Simulation summary

Crystal & Symmetry & Method & Result \\
\hline
tetragonal Ni$_{4}$Rh$_{4}$Cu & I4/mmm & r2SCAN meta-GGA & plasma frequency 4.58 eV; √⟨v_F²⟩ 3.15 ×10⁵ m/s; resistivity–mean free path product (ρλ) 9.54 ×10⁻¹⁶ Ω m²; smallest principal plasma frequency 4.41 eV; largest principal plasma frequency 4.91 eV; ρ$_{0λ}$ along the best axis 8.32 ×10⁻¹⁶ Ω m² \\
orthorhombic Ta$_{6}$W$_{5}$Ga & Immm & r2SCAN meta-GGA & plasma frequency 4.37 eV; √⟨v_F²⟩ 4.49 ×10⁵ m/s; resistivity–mean free path product (ρλ) 12.3 ×10⁻¹⁶ Ω m²; smallest principal plasma frequency 4.10 eV; largest principal plasma frequency 4.67 eV; ρ$_{0λ}$ along the best axis 10.5 ×10⁻¹⁶ Ω m² \\
Y2ZrInO & P4/mmm & r2SCAN meta-GGA & plasma frequency 3.17 eV; √⟨v_F²⟩ 4.04 ×10⁵ m/s; resistivity–mean free path product (ρλ) 20.4 ×10⁻¹⁶ Ω m²; smallest principal plasma frequency 3.14 eV; largest principal plasma frequency 3.19 eV; ρ$_{0λ}$ along the best axis 20.0 ×10⁻¹⁶ Ω m² \\
orthorhombic CaAlGe & Pnma & r2SCAN meta-GGA & plasma frequency 3.63 eV; √⟨v_F²⟩ 6.18 ×10⁵ m/s; resistivity–mean free path product (ρλ) 25.0 ×10⁻¹⁶ Ω m²; smallest principal plasma frequency 2.30 eV; largest principal plasma frequency 4.26 eV; ρ$_{0λ}$ along the best axis 19.1 ×10⁻¹⁶ Ω m² \\
tetragonal Sc$_{6}$NiRu & I4/mmm & r2SCAN meta-GGA & plasma frequency 2.36 eV; √⟨v_F²⟩ 2.59 ×10⁵ m/s; resistivity–mean free path product (ρλ) 24.7 ×10⁻¹⁶ Ω m²; smallest principal plasma frequency 2.08 eV; largest principal plasma frequency 2.49 eV; ρ$_{0λ}$ along the best axis 22.7 ×10⁻¹⁶ Ω m² \\
tetragonal ScNi$_{2}$Si$_{2}$ & P4/nmm & r2SCAN meta-GGA & plasma frequency 4.88 eV; √⟨v_F²⟩ 4.96 ×10⁵ m/s; resistivity–mean free path product (ρλ) 10.7 ×10⁻¹⁶ Ω m²; smallest principal plasma frequency 4.17 eV; largest principal plasma frequency 5.19 eV; ρ$_{0λ}$ along the best axis 9.20 ×10⁻¹⁶ Ω m² \\
tetragonal MgFe$_{4}$Rh$_{5}$ & P4/mmm & r2SCAN meta-GGA & plasma frequency 4.73 eV; √⟨v_F²⟩ 5.00 ×10⁵ m/s; resistivity–mean free path product (ρλ) 16.7 ×10⁻¹⁶ Ω m²; smallest principal plasma frequency 3.57 eV; largest principal plasma frequency 5.21 eV; ρ$_{0λ}$ along the best axis 12.8 ×10⁻¹⁶ Ω m² \\
orthorhombic Mg$_{5}$RhCu & Cmcm & r2SCAN meta-GGA & plasma frequency 5.37 eV; √⟨v_F²⟩ 7.74 ×10⁵ m/s; resistivity–mean free path product (ρλ) 13.9 ×10⁻¹⁶ Ω m²; smallest principal plasma frequency 4.44 eV; largest principal plasma frequency 6.28 eV; ρ$_{0λ}$ along the best axis 10.7 ×10⁻¹⁶ Ω m² \\
cubic Ti$_{6}$GaSb & Pm$\bar{3}$ & r2SCAN meta-GGA & plasma frequency 2.19 eV; √⟨v_F²⟩ 1.79 ×10⁵ m/s; resistivity–mean free path product (ρλ) 19.6 ×10⁻¹⁶ Ω m² \\
monoclinic InGaBi & P2$_{1}$/m & r2SCAN+rVV10 & plasma frequency 6.88 eV; √⟨v_F²⟩ 10.6 ×10⁵ m/s; resistivity–mean free path product (ρλ) 11.7 ×10⁻¹⁶ Ω m²; smallest principal plasma frequency 6.46 eV; largest principal plasma frequency 7.42 eV; ρ$_{0λ}$ along the best axis 10.8 ×10⁻¹⁶ Ω m² \\
tetragonal MgVNi$_{6}$ & P4/mmm & r2SCAN meta-GGA & plasma frequency 2.54 eV; √⟨v_F²⟩ 2.13 ×10⁵ m/s; resistivity–mean free path product (ρλ) 20.8 ×10⁻¹⁶ Ω m²; smallest principal plasma frequency 1.93 eV; largest principal plasma frequency 2.79 eV; ρ$_{0λ}$ along the best axis 18.8 ×10⁻¹⁶ Ω m² \\
Sc4SeS4 & C2/m & r2SCAN meta-GGA & plasma frequency 3.40 eV; √⟨v_F²⟩ 4.54 ×10⁵ m/s; resistivity–mean free path product (ρλ) 20.2 ×10⁻¹⁶ Ω m²; smallest principal plasma frequency 3.04 eV; largest principal plasma frequency 3.82 eV; ρ$_{0λ}$ along the best axis 15.9 ×10⁻¹⁶ Ω m² \\